Computed values

## nickel ferrite [Imma]
r2SCAN results
energy of the cheapest swap of two unlike atoms: -0.06 eV

## AuRbPo [P63/mmc], elements: metals
r2SCAN+rVV10 results
remark: another defect is cheaper
energy of the cheapest swap of two unlike atoms: 2.48 eV

## GaRh2 [Pnma]
r2SCAN results
energy of the cheapest swap of two unlike atoms: 1.41 eV